Computed values

Crystal & Symmetry & Case & Method & Remark & Result \\
\hline
SrPd2SbAs & P4/nmm, tetragonal & - & DFT-r2SCAN & metallic, and in good metals electrons carry most of the heat & longitudinal sound velocity 3.98 km/s; transverse sound velocity 1.75 km/s; Debye velocity 1.98 km/s; θ_Debye 211 K; theoretical minimum κL 0.53 W/(m K) \\
CaB4S7 & Pmn21, orthorhombic & Be atom occupying a B lattice site (Be_B), Wyckoff position 4b at (0.25, 0.17, 0.39) & r2SCAN with HSE06 band edges & further charges may be stable & ZPL position for electron capture by a center of charge 0 3.14 eV; Franck–Condon shift for electron capture at charge 0 0.58 eV; mean phonon energy ħω for electron capture at q = 0 46 meV; Huang–Rhys factor (lower bound) for electron capture in the 0 charge state 12.6; classical barrier for electron capture by multiphonon emission at a center of charge 0 2.80 eV; vertical emission energy for radiative electron capture by the 0 state 2.56 eV \\